DFT results

neodymium iron garnet (Fe₅Nd₃O₁₂) by r²SCAN → T_C without 4f moments 592 K, MFA critical temperature neglecting the 4f magnetic moments 935 K, Curie–Weiss temperature excluding 4f moments -1030 K, spin-wave bandwidth 145 meV, spin-wave stiffness coefficient 887 meV Å², exchange stiffness 7.0 pJ/m